Calculations on Ce_{Zr} in polar orthorhombic ZrO2 with r²SCAN with HSE06 band edges (remark: further charges may be stable) yield a zero-phonon line for hole capture in charge state -1 of 3.68 eV, a ⟨ħω⟩ (h⁺ capture, initial q = -1) of 74 meV and a peak photon energy emitted if hole capture by the -1 charge state is radiative of 2.79 eV.
Calculations on MgPdAu (space group #8) with r²SCAN yield a C46 of 0.8 GPa.
With r²SCAN+U, we obtain for Y2MnF8 (space group #12) a magnetic moment of 0.00 μB/atom.
Calculations on the (010) PtIn surface (space group #12) with r²SCAN yield an E_vac − E_F of 4.60 eV.
Calculations on v_{La}⁰ in LaPtGa (space group #62) (La-rich limit) with r²SCAN yield an unrelaxed defect formation energy of 3.69 eV and a ΔM_tot of 0.0 μB.
Calculations on Sc5ZrCu4 (space group #123) with r²SCAN (remark: metallic, and in good metals electrons carry most of the heat) yield a B/G ratio of 1.98, a speed of sound (longitudinal) of 5.30 km s⁻¹, a speed of sound (transverse waves) of 2.91 km s⁻¹, a mean sound velocity v_m of 3.24 km s⁻¹, a Debye temperature of 366 K and a minimum lattice thermal conductivity κ_min of 0.89 W/(m·K).
With rev-vdW-DF2, we obtain for LaIBr (space group #11) an E_f of -1.89 eV atom⁻¹.
Calculations on Sn_{Bi} in YBiO3 (space group #15) (1 of 8 replaced) with r²SCAN+D3(BJ) yield a net μ_spin per cell of 1 μB and a highest spin moment of any atom of 0.142 μB.
Calculations on C12H10Br4Hg2N4 (space group #2) with HSE yield a computed band-gap energy of 2.78 eV.
Calculations on Sc2ZrNiAg2Al3 (space group #38) with r²SCAN yield an occupation n_3d per Sc atom of 1.8, a centroid of the occupied Sc 3d PDOS (E_F = 0) of -1.81 eV, an occupation n_4d per Zr atom of 3.1, a centroid of the occupied Zr 4d PDOS (E_F = 0) of -1.85 eV, an occupation n_3d per Ni atom of 8.9 and a centroid of the occupied Ni 3d PDOS (E_F = 0) of -2.23 eV.
Calculations on Gd2GeCl2 (space group P-3m1) (at 300 K) with r²SCAN+rVV10 yield a phononic part of the thermal conductivity for heat flow along the crystallographic a axis of 8.2 W/(m·K), a LTC along the b-axis of 8.2 W/(m·K) and a lattice thermal conductivity along the c axis of 0.95 W/(m·K).
With GGA-PBEsol, we obtain for Mg3Co2Ga7 (space group C2/c) an intrinsic resistivity at 300 K of 39.0 micro-ohm cm.
With SevenNet-0 (machine-learned potential), we obtain for ordered In0.5Ga0.5As0.5Sb0.5 (space group #99) a cell volume per atom of 26.9 Å³ per atom.
With r²SCAN+U, we obtain for Ti4VO8 (space group #1) a d_NN(Ti–O) of 1.80 Å and a d_NN(V–O) of 2.04 Å.
Calculations on MgLa2YN (space group #123) with r²SCAN-L yield a cell volume per atom of 25.2 Å³ per atom.
With HSE, we obtain for interstitial F in amorphous Al3O3N (mean over sites) (remark: this method missed its lab check in oxides; a learned potential made the glass; only 3 of 6 sites gave a value) a vertical charge transition level above the VBM, charge 0 to -1 of 2.90 eV and a 0 → -1 charge transition level below the conduction band bottom, atoms fixed in the relaxed structure of charge state 0 of 1.47 eV.